NiTiGe in P-62m, #189 was studied in DFT (PBEsol), where its Debye temperature (elastic) equals 479.3 K.